compound & space group & theory & remark & magnetic moment [μB per formula unit] \\
\hline
trigonal BaGd$_2$Se$_3$ & #164 & DFT (PBEsol) & not the ground state & 13.63 \\
La4Cu3RuO12 & P-1 & r2SCAN meta-GGA & - & 3.01 \\
orthorhombic ZrAu$_3$ & #59 & r2SCAN meta-GGA & - & 0.00 \\
tetragonal Sr$_7$PtSn$_8$O$_{24}$ & #123 & r2SCANh & - & 0.00 \\
RbTi3NbO9 & Pmn21 & r2SCAN meta-GGA & - & 0.00 \\
SrGaSn & P63/mmc & r2SCAN+rVV10 & - & 0.00 \\
CrVO4-type VPO$_4$ & #63 & r2SCAN meta-GGA & - & 0.00 \\
rhombohedral CaHgO$_2$ & #166 & r2SCANh & - & 0.00 \\
orthorhombic CuGeO$_3$ & - & r2SCAN meta-GGA & - & 0.00 \\
monoclinic HgScInSnS$_6$ & #13 & r2SCAN+rVV10 & - & 0.00 \\
rhombohedral LaFeO$_3$ & #167 & DFT (PBEsol) & other calculations of this phase find no net moment & 2.88 \\
tetragonal MgZn$_4$O$_5$ & #82 & r2SCAN+rVV10 & - & 0.00 \\
monoclinic Sb$_2$Se$_3$ & #14 & r2SCAN+rVV10 & - & 0.00 \\
orthorhombic EuF$_3$ & - & r2SCAN+rVV10 & - & 6.0 \\
FeCoPt2 & Pmmm & DFT (PBEsol) & another spin order may be lower & 5.48 \\
orthorhombic Mn$_2$FeCl$_6$ & #60 & r2SCAN+U & - & 0.00 \\
tetragonal KLiSe & #129 & r2SCAN meta-GGA & - & 0.00 \\
Li4Y3USe8 & R-3m, No. 166 & r2SCAN meta-GGA & - & 0.00 \\
Al1 O6 Sc1 Sr1 Ti1 & Pc, No. 7 & r2SCAN meta-GGA & - & 0.00 \\
monoclinic Ta$_4$O$_7$F$_5$ & #12 & r2SCAN meta-GGA & - & 0.00 \\
Pd2GaSi & P21 & r2SCAN meta-GGA & - & 0.00 \\
hexagonal CaNi$_3$Al$_2$ & #191 & r2SCAN meta-GGA & - & 0.00 \\
cubic Sr$_4$MgFe$_3$O$_{12}$ & #229 & r2SCAN+U & - & 11.15 \\
NaPbMnH6 & F-43m & PBEsol+SOC & another spin order may be lower & 2.01 \\